Calculated properties

compound; functional; remark; static εzz of the film (z along the normal)
BN (110) (F-43m)/Ag (110) (Fm-3m); r²SCAN+rVV10; this method missed its lab check; 7.13
R-3c Ga2O3(0001) on monolayer WSe2; r²SCAN+rVV10; this method missed its lab check; 17.8
P4/nmm LaOF(001) on Fm-3m Pd(100); r²SCAN+rVV10; this method missed its lab check; 10.7
HfSiO4 (110) (I41/amd)/Ti (10-10) (P63/mmc); r²SCAN+rVV10; this method missed its lab check; 11.4